Calculated properties

Crystal & Space group & Functional & Unit cell volume [Å³] & Number of atoms in the cell \\
\hline
BiTaTe₄ & P6̄m2, No. 187 & PBE+D3(BJ) & 168.6 & 6 \\